Computed values

Ga₃Al₂As₃P₂ (Cm) by HSE06 → min. Ga–1NN distance 2.370 Å, longest center-to-vertex distance in the Ga coordination polyhedron 2.461 Å